Simulation summary

Calculations on ScTaN2 [P63/mmc] with r2SCAN yield a unit-cell volume (Z = 2) of 85.92 Å³.

Calculations on Ge3 S2 Sn3 Te4 [Cm, No. 8] with r2SCAN yield a unit-cell volume (Z = 2) of 685.7 Å³ and a volume per atom of 28.57 Å³.

With TM, we obtain for Sr3Ga2Se6 [I4/mmm] a unit-cell volume (Z = 2) of 594.9 Å³ and a volume per atom of 27.04 Å³.

Calculations on the Ba-Ca-Bi compound Ba2CaBi2 [Ibam, No. 72] with r2SCAN+rVV10 yield a unit-cell volume (20 atoms) of 866.6 Å³ and a volume per atom of 43.33 Å³.

Calculations on neptunium [Im-3m, No. 229] with PBEsol yield a unit-cell volume of 33.76 Å³ and a number of atoms in the cell of 2.

Calculations on the Cu-Co-Ni compound CuCo6Ni5 [P3m1, No. 156] with PET-OMat-S (machine-learned potential) yield a unit-cell volume of 130.3 Å³ and a number of atoms in the cell of 12.

Calculations on Cd2 Hg4 S1 Te6 Zn1 [Cm, No. 8] with PBEsol yield a unit-cell volume (28 atoms) of 892.2 Å³.

Calculations on silver gold aluminum oxide (AgAu3Al4O8) [Imm2, No. 44] with PBEsol yield a unit-cell volume (32 atoms) of 353.3 Å³.